Calculations on NpTaO4 in P2/c with r2SCAN+U yield a theoretical minimum vertical gap between the valence and conduction bands of 1.73 eV and a theoretical band gap with SOC of 1.31 eV.